Calculated properties

Compound & Space group & Method & Result \\
\hline
Ag2Pt5Pd & I4/mmm & r2SCAN & conventional cell volume (16 atoms) 250.9 Å³ \\
SnGeSSe3 & P2_1/m & MACE-MPA-0+D3(BJ) (machine-learned potential) & unit cell volume (12 atoms) 276.4 Å³; volume per atom 23.03 Å³ \\
Cd3Mg2S5 & R-3m & PET-OMAD-S+D3(BJ) (machine-learned potential) & unit cell volume (hexagonal axes) 545.1 Å³; number of atoms in the cell 30; volume per atom 18.17 Å³ \\
Sc4Pd2NiZn & R-3m & PET-OMat-S (machine-learned potential) & volume of the unit cell (hexagonal axes, 24 atoms) 427.4 Å³ \\
tetragonal BiOCl & P4/nmm & r²SCAN+D4 & volume of the conventional unit cell (6 atoms) 112.3 Å³; volume per atom 18.72 Å³ \\
Ti2MoHfS8 & P3m1 & r²SCAN+rVV10 & conventional cell volume (12 atoms) 235.4 Å³; volume per atom 19.61 Å³ \\
L21 InAg2Y & - & HISS & conventional cell volume (Z = 4) 338.5 Å³; volume per atom 21.16 Å³ \\
Hg4MgS4Se & Imm2 & PBEsol & unit cell volume 510.5 Å³; number of formula units Z 2 \\
MoSTe & P6_3mc & PBE+D3(BJ) & unit-cell volume (Z = 2) 121.6 Å³ \\
Bi4As2SeS3 & Cm & PBEsol & volume of the unit cell 506.3 Å³; number of formula units Z 2; volume per atom 25.32 Å³ \\
Ni3Pt2Fe2 & Cmmm & PBEsol & cell volume (Z = 2) 171.2 Å³ \\
V2TiC & Cmcm & r2SCAN & unit cell volume (16 atoms) 183.2 Å³; volume per atom 11.45 Å³ \\